First-principles data

KNi2F7 (Cmmm) by PBE+U → net magnetic moment 0.00 μB per formula unit
V2MnSi (Ama2) by DFT-r2SCAN → net moment per formula unit 0.54 μB
Li5GaSe4 (Pm) by HSEsol → total spin moment 0.00 μB/formula unit
half-Heusler TiPtSn by DFT-r2SCAN → magnetic moment 0.00 μB/formula unit
Y3Ga5O12 (Ia-3d) by DFT-r2SCAN → total magnetic moment per formula unit 0.00 μB
ScTiCo2 (Fm-3m) by DFT-r2SCAN → net moment 1.06 μB/formula unit
Li2HgSnTe4 (I-42m) by r2SCAN+rVV10 → total spin moment 0.00 μB per formula unit
Mg2NiGe (P21/m) by DFT-r2SCAN → total spin moment 0.00 μB per formula unit
Ga2Se (digallium selenide) (P-3m1) by r2SCAN+rVV10 → total magnetic moment 0.00 μB/formula unit
rocksalt manganous oxide (Fm-3m) by SCAN (remark: in its own antiferromagnetic order) → total magnetic moment 0.00 μB per formula unit
Y3Pd2In3 (P-62m) by DFT-r2SCAN → net magnetisation per formula unit 0.00 Bohr magnetons
Hf2In2CCl2 (R-3m) by r2SCAN+rVV10 → magnetic moment per formula unit 0.00 μB